First-principles data

r²SCAN run on Ti3Ta4Ni19Te2 in P-4m2 finished: cell volume V (28 atoms) = 380.2 Å³
r2SCAN+D3(BJ)-ATM run on AuIn4Sb in R-3m finished: cell volume V (hexagonal axes, 18 atoms) = 484.4 Å³
PET-MAD-S 1.6 (machine-learned potential) run on CdIn2PbO6 in R-3 finished: unit cell volume (hexagonal axes) = 428.3 Å³, number of atoms in the cell = 30
optB86b-vdW run on Ni2SnSb in P-6m2 finished: cell volume V = 68.66 Å³, number of formula units Z = 1
PBEsol run on rock-salt InSe in Fm-3m finished: cell volume V (Z = 4) = 195.5 Å³, volume per atom = 24.44 Å³
PET-OMat-S (machine-learned potential) run on Y6RuRh5 in Cmmm finished: volume of the conventional unit cell = 482.1 Å³, number of formula units Z = 2
r²SCAN run on PrCoBN in P4/nmm finished: unit cell volume = 99.60 Å³, number of atoms in the cell = 8
HSE06 run on CsKAgF5 in Pmmm (remark: doubtful: it relaxed to a cell whose proportions differ from the given one's by over 8%) finished: volume of the unit cell = 169.6 Å³, number of formula units Z = 1
r2SCAN+rVV10 run on MgBr2 in R-3m finished: cell volume V (hexagonal axes, Z = 3) = 239.1 Å³
PET-OMAD-S (machine-learned potential) run on zinc-blende CdSe in F-43m finished: unit cell volume (8 atoms) = 225.2 Å³
r²SCAN run on KSb(BO3)2 in R-3 finished: unit cell volume (hexagonal axes, Z = 3) = 377.4 Å³
r2SCAN+rVV10 run on LiSr2MnH6 in Fm-3m finished: unit cell volume (40 atoms) = 413.2 Å³
r²SCAN run on InAl3(BO3)4 in R32 finished: unit cell volume (hexagonal axes) = 528.0 Å³, number of formula units Z = 3
r²SCAN run on Re7Pt in P-6m2 finished: cell volume V = 117.3 Å³, number of atoms in the cell = 8, volume per atom = 14.66 Å³
r2SCAN+rVV10 run on ScIn2S4 in Imma finished: volume of the conventional unit cell = 644.8 Å³, number of atoms in the cell = 28
PET-OMAD-S (machine-learned potential) run on FeSi2 in Fm-3m finished: unit cell volume = 152.3 Å³, number of formula units Z = 4, volume per atom = 12.69 Å³